1. half-Heusler ZrPtSn: HSEsol magnetic moment 0.00 μB/formula unit
2. Rb2VBr5 (space group I4mm): LDA (remark: another spin order may be lower) magnetic moment per formula unit 2.0 μB